First-principles data

formula  symmetry  case  functional  remark  result  expt.
ZnAl4As4S  R3m  -1.2% (0001) biaxial strain  DFT (LDA)  -  computed band-gap energy 1.23 eV  -
Si  C2/m  -  DFT (r2SCAN)  -  area-weighted mean surface energy from the Wulff construction 0.78 J/m2; dominant facet family's share of the equilibrium crystal shape (ECS) area 60 %; degree of flatness of the equilibrium particle shape 3.06; elongation of the equilibrium crystal habit 1.02; Wulff shape sphericity Ψ 0.73; E_form (5 nm NP) 0.249 eV atom⁻¹  Si (Fd-3m): surface energy = 1.24 J/m²
Li2InCrO4  I-4m2  -  r²SCAN+U  -  m*_DOS (electrons) 2.9 m0; N_c at 300 K 1.2e+20 per cm³; separation between the lowest conduction band and the next one of the same spin 0.52 eV; hole effective mass m_h* 4.2 m0; valence band DOS mass 9.5 m0; effective density of states in the valence band at 300 K 7.4e+20 per cm³  -
BiTeF  P3m1  ε_[11-20] = -0.8%, uniaxial  SevenNet-0+D3(BJ) (machine-learned potential)  doubtful: it relaxed to a cell whose proportions differ from the given one's by over 8%  total energy per atom referenced to zero strain 0.142 meV/atom; uniaxial stress (tension positive) -0.229 GPa  -
Zr2MnNi2  Immm  -  DFT (r2SCAN)  -  N_4d(E_F) of Zr in states/(eV·Zr atom) 1.11; N_3d(E_F) of Mn in states/(eV·Mn atom) 0.45; N_3d(E_F) of Ni in states/(eV·Ni atom) 0.45  -
TlCuMnS2  I-4m2  -  DFT (r2SCAN)  -  ρ_calc 6.24 g cm⁻³; ΔE vs. competing phases -13 meV/atom; cohesion energy 3.70 eV atom⁻¹  -
V2MoCr  Fm-3m  -  DFT (r2SCAN)  -  density of states N(E) averaged over approximately E_F ± 0.2 eV 0.849 states/eV per atom; ⟨v_F⟩ 5.066 10⁵ m/s  -
VAu  P4/nmm  -  DFT (LDA)  -  net magnetic moment μ 0.16 Bohr magnetons per atom  -
Y2Hf2O5Se2  I4/mmm  electron carriers  r²SCAN + SOC  -  maximum S²σ/τ at 300 K 12 ×10¹⁰ W/(m K² s); maximum S²σ/τ at 600 K 27 ×10¹⁰ W/(m K² s); maximum S²σ/τ at 900 K 39 ×10¹⁰ W/(m K² s)  -
Y6C2O2N  C2/m  -  DFT (r2SCAN)  -  net magnetic moment μ 0.00 Bohr magnetons per atom  -
Sn2PbSi  P-6m2  -  DFT (LDA)  -  lowest q = 0 optical phonon frequency ν_opt (minus sign if imaginary) 23.21 cm-1  -
NaCe(SO4)2·H2O  P32  -  r²SCAN+U  the magnetic order is undecided  net magnetic moment μ 0.07 Bohr magnetons per atom  -